DFT results

Within PBEsol+DMFT, the (100) LaCoSb₂ surface (space group P4/nmm, No. 129) (8.7 Å film) is found to have a γ of 20.116 mJ/(mol K²).
Nb2Ni (space group P42/mnm) was studied in r²SCAN, quasi-harmonic to first order, at constant pressure, with the electrons' part, if any, where its heat capacity at constant pressure at room temperature (r2SCAN) equals 73.8 J/(mol K).
La₂Pt₆SiSb (space group Pmmn, No. 59) was studied in r²SCAN, where its E_hull equals 57 meV atom⁻¹, its cohesive energy Ec equals 5.95 eV per atom, its total DOS at the Fermi energy equals 0.36 per eV per atom, its bare electronic specific heat coefficient γ equals 8.4 mJ/(mol K²), its density equals 12.7 g/cm3 and its ΔEf with SOC equals -1.001 eV per atom.
Within r²SCAN, Sc₄Ir₃In (space group P4/mmm, No. 123) is found to have an E_hull of 78 meV atom⁻¹, a cohesive energy Ec of 5.89 eV per atom, a total DOS at the Fermi energy of 0.45 per eV per atom, a bare electronic specific heat coefficient γ of 8.40 mJ/(mol K²), a density of 10.16 g/cm3 and a ΔEf with SOC of -0.897 eV per atom.
Within r²SCAN, AgCuIn₂S₄ (space group I4̄, No. 82) is found to have a S_vib(50 K) of 48.0 J/(mol K), a S_vib(100 K) of 112.0 J/(mol K), a S_vib(200 K) of 212.8 J/(mol K), a S_vib(298 K) of 284.0 J/(mol K), a S_vib(600 K) of 417.6 J/(mol K) and a S_vib(1000 K) of 517.6 J/(mol K).
Within r²SCAN, Y2Zn3 (space group Immm) is found to have an E_hull of 75 meV atom⁻¹, a cohesive energy Ec of 2.88 eV per atom, a total DOS at the Fermi energy of 0.78 per eV per atom, a bare electronic specific heat coefficient γ of 9.20 mJ/(mol K²) and a density of 5.90 g/cm3.
Cu3NbTeSe3 (space group R3m) was studied in r²SCAN, where its heat capacity Cv at 50 K equals 68.8 J/(mol K), its heat capacity Cv at 100 K equals 135.2 J/(mol K), its heat capacity Cv at 200 K equals 177.6 J/(mol K), its heat capacity Cv at 298 K equals 188.8 J/(mol K), its heat capacity Cv at 600 K equals 196.8 J/(mol K) and its heat capacity Cv at 1000 K equals 198.4 J/(mol K).
Within r²SCAN+rVV10, BaZn₂As₂ (space group Fddd, No. 70) is found to have a heat capacity Cv at 50 K of 52.0 J/(mol K), a heat capacity Cv at 100 K of 92.5 J/(mol K), a heat capacity Cv at 200 K of 114.5 J/(mol K), a heat capacity Cv at 298 K of 120.0 J/(mol K), a heat capacity Cv at 600 K of 123.5 J/(mol K) and a heat capacity Cv at 1000 K of 124.5 J/(mol K).
Within r²SCAN, AcRuGeN (space group P4/nmm) is found to have an E_hull of 0.0 meV atom⁻¹, a cohesive energy Ec of 5.49 eV per atom, a total DOS at the Fermi energy of 0.26 per eV per atom, a bare electronic specific heat coefficient γ of 2.48 mJ/(mol K²), a density of 9.36 g/cm3 and a ΔEf with SOC of -0.870 eV per atom.
amorphous Al-Si-Ta-O (cation ratio Al:Si:Ta = 61:26:13) was studied in r²SCAN+rVV10 (remark: a learned potential made the glass), where its vibrational entropy S_vib at room temperature equals 1.72 k_B per atom and its E_ZPE equals 92.0 meV atom⁻¹.
Within r²SCAN+U, MnGaRuO₆ (space group P4₂nm, No. 102) is found to have an E_hull of 9 meV atom⁻¹, a total DOS at the Fermi energy of 0.08 per eV per atom, a bare electronic specific heat coefficient γ of 1.71 mJ/(mol K²) and a density of 5.96 g/cm3.
Within PBEsol+DMFT, V₆C₃N (space group R3, No. 146) (on the lattice of Ta6C3N) is found to have a γ of 41.39 mJ/(mol K²).
Sc2SeS (space group R3m) was studied in PBEsol, where its lowest optical-branch frequency at the BZ center (negative for an imaginary mode) equals 185.9 1/cm, its αV/3 (300 K) equals 11.65 10⁻⁶/K, its α⊥c(300 K) equals 11.19 10⁻⁶/K, its linear thermal expansion coefficient parallel to the c axis at room temperature equals 12.57 10⁻⁶/K, its Grüneisen coefficient at a temperature of 300 K equals 1.642 and its Cp (300 K) equals 94.60 J/(mol K).
Within r²SCAN+rVV10, Ba₆Sn₂OS (space group Fm3̄m, No. 225) is found to have an E_hull of 89 meV atom⁻¹, a cohesive energy Ec of 4.10 eV per atom, a total DOS at the Fermi energy of 0.02 per eV per atom, a bare electronic specific heat coefficient γ of 0.5 mJ/(mol K²), a density of 5.03 g/cm3 and a ΔEf with SOC of -1.475 eV per atom.
Within r²SCAN, BaZn₂ (space group C2/c, No. 15) is found to have a heat capacity Cv at 50 K of 44.4 J/(mol K), a heat capacity Cv at 100 K of 64.5 J/(mol K), a heat capacity Cv at 200 K of 72.0 J/(mol K), a heat capacity Cv at 298 K of 73.5 J/(mol K), a heat capacity Cv at 600 K of 74.4 J/(mol K) and a heat capacity Cv at 1000 K of 74.7 J/(mol K).
Sr₂Pd₃Ge₅ (space group Ibam, No. 72) was studied in r²SCAN, where its E_hull equals 2 meV atom⁻¹, its cohesive energy Ec equals 4.17 eV per atom, its total DOS at the Fermi energy equals 0.34 per eV per atom, its bare electronic specific heat coefficient γ equals 8.1 mJ/(mol K²) and its density equals 7.17 g/cm3.
Within PBEsol+DMFT, the (101̄0) Ti₆CoSe₂ surface (space group P6̄2m, No. 189) (5.9 Å film) is found to have a γ of 46.305 mJ/(mol K²).
Within PBEsol+DMFT, the (100) CaPdNiP₂ surface (space group I4̄m2, No. 119) (6.0 Å film) is found to have a γ of 6.335 mJ/(mol K²).
Within r²SCAN, CaCuZnGe₂ (space group I4̄m2, No. 119) is found to have an E_hull of 0.0 meV atom⁻¹, a cohesive energy Ec of 3.46 eV per atom, a total DOS at the Fermi energy of 0.19 per eV per atom, a bare electronic specific heat coefficient γ of 2.25 mJ/(mol K²) and a density of 5.79 g/cm3.
Within r²SCAN, In₅Al (space group P4/mmm, No. 123) is found to have a cohesive energy Ec of 2.52 eV per atom, a total DOS at the Fermi energy of 0.42 per eV per atom, a bare electronic specific heat coefficient γ of 5.88 mJ/(mol K²) and a density of 6.75 g/cm3.
Within r²SCAN+rVV10, Sr2GeAsP (space group P21/m) is found to have an E_hull of 121 meV atom⁻¹, a cohesive energy Ec of 3.85 eV per atom, a total DOS at the Fermi energy of 0.28 per eV per atom, a bare electronic specific heat coefficient γ of 3.30 mJ/(mol K²) and a density of 4.36 g/cm3.
Ba2Co3P3 (space group Immm) (on the lattice of Ba2Pd3P3) was studied in PBEsol+DMFT, where its γ equals 80.32 mJ/(mol K²).
Within r²SCAN, monoclinic Cu2SiS3 (space group Cc) is found to have a heat capacity Cv at 50 K of 34.2 J/(mol K), a heat capacity Cv at 100 K of 71.4 J/(mol K), a heat capacity Cv at 200 K of 113.4 J/(mol K), a heat capacity Cv at 298 K of 130.2 J/(mol K), a heat capacity Cv at 600 K of 144.0 J/(mol K) and a heat capacity Cv at 1000 K of 147.6 J/(mol K).
CaYNi₂As₂ (space group P3̄m1, No. 164) was studied in PBEsol+DMFT, where its γ equals 4.626 mJ/(mol K²).
Ba₆Pd₂Au (space group C2/m, No. 12) was studied in r²SCAN+rVV10, where its E_hull equals 8 meV atom⁻¹, its cohesive energy Ec equals 3.34 eV per atom, its total DOS at the Fermi energy equals 0.72 per eV per atom, its bare electronic specific heat coefficient γ equals 15.39 mJ/(mol K²), its density equals 5.03 g/cm3 and its ΔEf with SOC equals -0.442 eV per atom.
Within PBEsol+DMFT, Ti₄N (space group Cmmm, No. 65) is found to have a γ of 8.740 mJ/(mol K²).
Within r²SCAN+rVV10, ZnIn₂TeS₃ (space group P2/m, No. 10) is found to have a heat capacity Cv at 50 K of 56.7 J/(mol K), a heat capacity Cv at 100 K of 107.8 J/(mol K), a heat capacity Cv at 200 K of 149.8 J/(mol K), a heat capacity Cv at 298 K of 162.4 J/(mol K), a heat capacity Cv at 600 K of 171.5 J/(mol K) and a heat capacity Cv at 1000 K of 173.6 J/(mol K).
Within r²SCAN+rVV10, KGa₂Cl₇ (space group Pna2₁, No. 33) is found to have a heat capacity Cv at 50 K of 103 J/(mol K), a heat capacity Cv at 100 K of 164 J/(mol K), a heat capacity Cv at 200 K of 213 J/(mol K), a heat capacity Cv at 298 K of 231 J/(mol K), a heat capacity Cv at 600 K of 244 J/(mol K) and a heat capacity Cv at 1000 K of 248 J/(mol K).
Zr₂BN (space group Cmcm, No. 63) was studied in r²SCAN, harmonic, at constant volume, where its harmonic vibrational heat capacity at 298 K calculated with r2SCAN equals 76.8 J/(mol K).
Within r²SCAN, Sc5AsS5 (space group C2/m) is found to have an E_hull of 11 meV atom⁻¹, a cohesive energy Ec of 5.53 eV per atom, a total DOS at the Fermi energy of 0.31 per eV per atom, a bare electronic specific heat coefficient γ of 8.0 mJ/(mol K²) and a density of 3.52 g/cm3.
Within PBEsol+DMFT, Ni₇Li₅ (space group Pmm2, No. 25) is found to have a γ of 66.56 mJ/(mol K²).
Within r²SCAN+rVV10, EuZn2Sb2 (space group P-3m1) is found to have an E_hull of 0.0 meV atom⁻¹, a cohesive energy Ec of 2.86 eV per atom, a total DOS at the Fermi energy of 0.12 per eV per atom, a bare electronic specific heat coefficient γ of 1.40 mJ/(mol K²), a density of 6.75 g/cm3 and a ΔEf with SOC of -0.589 eV per atom.